Calculated properties

The Sb(Bi) defect in Ba2BiMgSb (space group Cmc21) (under the most favorable growth conditions for the defect) was studied in r2SCAN+rVV10 with HSE06 band edges (remark: Its formation energy is below zero at every Fermi level, so either the crystal takes up this defect in bulk, or a competing phase that would limit it isn't listed), where its ΔEf(q = 0) with the Fermi energy at the VBM equals -0.20 eV.
Within r2SCAN with HSE06 band edges, the Ta(Al) defect in titanite-type AlCaO5Ta (under the most favorable growth conditions for the defect) (remark: further charges may be stable) is found to have a ΔEf(q = +2) with the Fermi energy at the VBM of -7.04 eV.
Ga on S's site in monoclinic Ga2S3 (space group Cc) (site 4a at 0.2 0.09 0.63, in the growth that favours it most) was studied in r2SCAN with HSE06 band edges (remark: further charges may be stable), where its ΔEf(q = -3) with the Fermi energy at the VBM equals 10.10 eV.
Within r2SCAN with HSE06 band edges, Ag vacancy in AgCuHgGeS4 (space group I-4) (in the growth that favours it most) is found to have a ΔEf(q = 0) with the Fermi energy at the VBM of 0.96 eV and a ΔEf(q = -1) with the Fermi energy at the VBM of 1.00 eV.
The V(Ga) defect in Ga7InN8 (space group Cm) (Wyckoff position 2a at (0.09, 0, 0.67), chemical potentials set by the host's decomposition phases) was studied in r2SCAN with HSE06 band edges (remark: further charges may be stable), where its ΔEf(q = +3) with the Fermi energy at the VBM equals 3.96 eV, its ΔEf(q = +2) with the Fermi energy at the VBM equals 4.70 eV, its ΔEf(q = +1) with the Fermi energy at the VBM equals 5.40 eV, its ΔEf(q = 0) with the Fermi energy at the VBM equals 6.95 eV, its ΔEf(q = -1) with the Fermi energy at the VBM equals 7.52 eV and its ΔEf(q = -2) with the Fermi energy at the VBM equals 9.27 eV.
Within r2SCAN with HSE06 band edges, the Zr(Y) defect in CuS2Y (space group Pnma) (under the most favorable growth conditions for the defect) is found to have a ΔEf(q = +1) with the Fermi energy at the VBM of -0.80 eV, a ΔEf(q = 0) with the Fermi energy at the VBM of 1.07 eV, a ΔEf(q = -1) with the Fermi energy at the VBM of 3.73 eV, a ΔEf(q = -2) with the Fermi energy at the VBM of 6.54 eV and a ΔEf(q = -3) with the Fermi energy at the VBM of 9.65 eV.
Within r2SCAN with HSE06 band edges, the V(Ga) defect in AlF6Ga (space group R-3) (under the most favorable growth conditions for the defect) is found to have a ΔEf(q = +2) with the Fermi energy at the VBM of 4.75 eV, a ΔEf(q = 0) with the Fermi energy at the VBM of 7.21 eV, a ΔEf(q = -1) with the Fermi energy at the VBM of 10.15 eV, a ΔEf(q = -2) with the Fermi energy at the VBM of 12.73 eV and a ΔEf(q = -3) with the Fermi energy at the VBM of 19.00 eV.
Within r2SCAN with HSE06 band edges, the Sb(i) defect in Ga2PSb (space group I-42d) (under the most favorable growth conditions for the defect) is found to have a ΔEf(q = -2) with the Fermi energy at the VBM of 6.82 eV.
Within r2SCAN with HSE06 band edges, the C(P) defect in Be2GeP4Sn (space group I-4) (under the most favorable growth conditions for the defect) is found to have a ΔEf(q = 0) with the Fermi energy at the VBM of 2.86 eV and a ΔEf(q = -1) with the Fermi energy at the VBM of 2.90 eV.
U on Pb's site in PbUO4 (space group Pbcm) (in the growth that favours it most) was studied in r2SCAN with HSE06 band edges (remark: further charges may be stable), where its ΔEf(q = +4) with the Fermi energy at the VBM equals -4.46 eV, its ΔEf(q = +3) with the Fermi energy at the VBM equals -3.68 eV, its ΔEf(q = +2) with the Fermi energy at the VBM equals -2.13 eV, its ΔEf(q = +1) with the Fermi energy at the VBM equals -0.36 eV, its ΔEf(q = 0) with the Fermi energy at the VBM equals 1.53 eV and its ΔEf(q = -1) with the Fermi energy at the VBM equals 3.31 eV.
The F(S) defect in Cu2SSiTe3Zn (space group Cm) (under the most favorable growth conditions for the defect) was studied in r2SCAN with HSE06 band edges, where its ΔEf(q = +1) with the Fermi energy at the VBM equals 1.28 eV and its ΔEf(q = -1) with the Fermi energy at the VBM equals 2.95 eV.
Li on Ta's site in LiTa3O8 (space group C2/c) (site 8f at 0.24 0.09 0.75, in the growth that favours it most) was studied in r2SCAN with HSE06 band edges, where its ΔEf(q = +4) with the Fermi energy at the VBM equals 1.38 eV, its ΔEf(q = +3) with the Fermi energy at the VBM equals 1.61 eV, its ΔEf(q = +2) with the Fermi energy at the VBM equals 3.18 eV, its ΔEf(q = +1) with the Fermi energy at the VBM equals 4.24 eV, its ΔEf(q = -1) with the Fermi energy at the VBM equals 7.29 eV and its ΔEf(q = -2) with the Fermi energy at the VBM equals 9.28 eV.
Within r2SCAN with HSE06 band edges, the Er(Ca) defect in CaO3Sn (space group Pnma) (under the most favorable growth conditions for the defect) (remark: further charges may be stable) is found to have a ΔEf(q = +1) with the Fermi energy at the VBM of -3.19 eV and a ΔEf(q = 0) with the Fermi energy at the VBM of 0.98 eV.
Within r2SCAN with HSE06 band edges, the O(P) defect in chalcopyrite BeGeP2 (under the most favorable growth conditions for the defect) is found to have a ΔEf(q = +1) with the Fermi energy at the VBM of 3.21 eV, a ΔEf(q = 0) with the Fermi energy at the VBM of 3.53 eV and a ΔEf(q = -1) with the Fermi energy at the VBM of 4.58 eV.
Within r2SCAN with HSE06 band edges, the V(Zn) defect in AgO4PZn (space group P21) (Wyckoff position 2a at (0.48, 0.69, 0.17), chemical potentials set by the host's decomposition phases) (remark: further charges may be stable) is found to have a ΔEf(q = -1) with the Fermi energy at the VBM of 3.12 eV and a ΔEf(q = -2) with the Fermi energy at the VBM of 5.57 eV.
Within r2SCAN with HSE06 band edges, the Ge(i) defect in orthorhombic GeMgN2 (under the most favorable growth conditions for the defect) is found to have a ΔEf(q = +2) with the Fermi energy at the VBM of 2.15 eV, a ΔEf(q = +1) with the Fermi energy at the VBM of 5.19 eV, a ΔEf(q = 0) with the Fermi energy at the VBM of 7.94 eV and a ΔEf(q = -1) with the Fermi energy at the VBM of 11.11 eV.
Within r2SCAN with HSE06 band edges, the Mn(Zn) defect in GaN4PZn2 (space group I-4) (Wyckoff position 2a at (0, 0, 0), chemical potentials set by the host's decomposition phases) is found to have a ΔEf(q = 0) with the Fermi energy at the VBM of 0.33 eV.
Within r2SCAN with HSE06 band edges, the V(Ag) defect in Ag2Al2S3Se (space group C2) (under the most favorable growth conditions for the defect) (remark: further charges may be stable) is found to have a ΔEf(q = 0) with the Fermi energy at the VBM of 1.04 eV and a ΔEf(q = -1) with the Fermi energy at the VBM of 1.52 eV.
The V(In) defect in As4Ca3In2 (space group Pnnm) (under the most favorable growth conditions for the defect) was studied in r2SCAN+rVV10 with HSE06 band edges (remark: further charges may be stable), where its ΔEf(q = +1) with the Fermi energy at the VBM equals 1.74 eV, its ΔEf(q = -1) with the Fermi energy at the VBM equals 2.19 eV, its ΔEf(q = -2) with the Fermi energy at the VBM equals 2.48 eV and its ΔEf(q = -3) with the Fermi energy at the VBM equals 3.08 eV.
The V(N) defect in C10H16N2O7 (space group P1) (Wyckoff position 1a at (0.05, 0.52, 0.8), chemical potentials set by the host's decomposition phases) was studied in r2SCAN+rVV10 with HSE06 band edges, where its ΔEf(q = +1) with the Fermi energy at the VBM equals 0.68 eV, its ΔEf(q = 0) with the Fermi energy at the VBM equals 1.33 eV and its ΔEf(q = -1) with the Fermi energy at the VBM equals 4.07 eV.
Interstitial Se in TlCuThSe3 (space group Cmcm) (in the growth that favours it most) was studied in r2SCAN+rVV10 with HSE06 band edges (remark: further charges may be stable), where its ΔEf(q = 0) with the Fermi energy at the VBM equals 1.03 eV, its ΔEf(q = -1) with the Fermi energy at the VBM equals 3.17 eV and its ΔEf(q = -2) with the Fermi energy at the VBM equals 4.76 eV.
Within r2SCAN with HSE06 band edges, Sr on C's site in 4H-SiC (space group P63mc) (site 2a at 0 0 0.19, in the growth that favours it most) (remark: further charges may be stable) is found to have a ΔEf(q = -2) with the Fermi energy at the VBM of 19.50 eV.
The Ba(Rb) defect in B3O8Rb2Sb (space group P21/c) (Wyckoff 4e, fractional coordinates (0.21, 0.1, 0.42), defect formation energy minimized over allowed chemical potentials) was studied in r2SCAN with HSE06 band edges, where its ΔEf(q = +1) with the Fermi energy at the VBM equals -2.58 eV, its ΔEf(q = 0) with the Fermi energy at the VBM equals 1.98 eV and its ΔEf(q = -1) with the Fermi energy at the VBM equals 5.47 eV.
Within r2SCAN with HSE06 band edges, the V(Ge) defect in Cu2GeSe3 (space group Cc) (under the most favorable growth conditions for the defect) (remark: further charges may be stable) is found to have a ΔEf(q = -2) with the Fermi energy at the VBM of 2.97 eV.
Interstitial Se in Cd2ZnSe3 (space group Imm2) (in the growth that favours it most) was studied in r2SCAN+rVV10 with HSE06 band edges, where its ΔEf(q = +2) with the Fermi energy at the VBM equals 1.33 eV, its ΔEf(q = +1) with the Fermi energy at the VBM equals 1.40 eV, its ΔEf(q = 0) with the Fermi energy at the VBM equals 1.65 eV and its ΔEf(q = -1) with the Fermi energy at the VBM equals 4.09 eV.
The Cu(Ge) defect in diamond-cubic Ge (space group Fd-3m) (under the most favorable growth conditions for the defect) was studied in r2SCAN with HSE06 band edges (remark: further charges may be stable), where its ΔEf(q = 0) with the Fermi energy at the VBM equals 1.86 eV, its ΔEf(q = -1) with the Fermi energy at the VBM equals 1.87 eV, its ΔEf(q = -2) with the Fermi energy at the VBM equals 2.17 eV and its ΔEf(q = -3) with the Fermi energy at the VBM equals 2.94 eV.
F on O's site in MgSO4 (space group Pnma) (site 4c at 0.12 0.25 0.77, in the growth that favours it most) was studied in r2SCAN with HSE06 band edges, where its ΔEf(q = +1) with the Fermi energy at the VBM equals -1.63 eV, its ΔEf(q = 0) with the Fermi energy at the VBM equals 1.35 eV and its ΔEf(q = -1) with the Fermi energy at the VBM equals 5.49 eV.
Y on Sr's site in alpha-SrCN2 (space group Pnma) (in the growth that favours it most) was studied in r2SCAN with HSE06 band edges (remark: further charges may be stable), where its ΔEf(q = +1) with the Fermi energy at the VBM equals -2.19 eV and its ΔEf(q = -1) with the Fermi energy at the VBM equals 6.22 eV.
C on O's site in CaPdP2O7 (space group Imma) (site 16j at 0.22 0.14 0.44, in the growth that favours it most) was studied in r2SCAN with HSE06 band edges (remark: further charges may be stable), where its ΔEf(q = 0) with the Fermi energy at the VBM equals 6.58 eV and its ΔEf(q = -1) with the Fermi energy at the VBM equals 8.14 eV.
The O(i) defect in CdMgO2 (space group Cm) (under the most favorable growth conditions for the defect) was studied in r2SCAN with HSE06 band edges, where its ΔEf(q = +1) with the Fermi energy at the VBM equals 1.69 eV, its ΔEf(q = 0) with the Fermi energy at the VBM equals 2.40 eV, its ΔEf(q = -1) with the Fermi energy at the VBM equals 5.06 eV and its ΔEf(q = -2) with the Fermi energy at the VBM equals 7.87 eV.
As on S's site in ZrP2S6 (space group P42/m) (site 4j at 0.18 0.84 0, in the growth that favours it most) was studied in r2SCAN with HSE06 band edges, where its ΔEf(q = +3) with the Fermi energy at the VBM equals 0.13 eV, its ΔEf(q = +2) with the Fermi energy at the VBM equals 0.04 eV, its ΔEf(q = +1) with the Fermi energy at the VBM equals 0.20 eV, its ΔEf(q = 0) with the Fermi energy at the VBM equals 1.44 eV and its ΔEf(q = -1) with the Fermi energy at the VBM equals 2.83 eV.
Within r2SCAN+rVV10 with HSE06 band edges, Sn vacancy in Ba3SnTeS4 (space group Cmcm) (in the growth that favours it most) (remark: further charges may be stable) is found to have a ΔEf(q = +2) with the Fermi energy at the VBM of 0.35 eV, a ΔEf(q = +1) with the Fermi energy at the VBM of 1.36 eV, a ΔEf(q = 0) with the Fermi energy at the VBM of 1.92 eV, a ΔEf(q = -2) with the Fermi energy at the VBM of 4.80 eV and a ΔEf(q = -4) with the Fermi energy at the VBM of 8.19 eV.